We ran r2SCAN on WNi7 (#225) (remark: another spin order may be lower) and found that its net magnetic moment is 1.70 μB per formula unit.

We ran PBEsol on MnFe8Pt3 (#10) (remark: not the ground state) and found that its magnetic moment per formula unit is 24.20 μB.

We ran revTPSS on Fe2CoMn (#123) (remark: other calculations of this phase find no net moment) and found that its net magnetic moment is 7.70 μB per formula unit.

We ran r2SCAN on ZrFe4Al (#216) and found that its total moment μ_tot is 7.48 μB per formula unit.

When LaIr2Ga9 (#191) is calculated with r2SCAN, the total magnetic moment per formula unit is 0.18 μB.

When YMnCo4 (#216) is calculated with r2SCAN, the total moment μ_tot is 10.1 μB per formula unit.

We ran r2SCAN0 on Cs8Na4La4H8OF14 (#25) and found that its total magnetic moment is 0.00 μB per formula unit.

We ran r2SCAN+rVV10 on defect chalcopyrite ZnGa2S4 (#82) and found that its total magnetic moment per formula unit is 0.00 μB.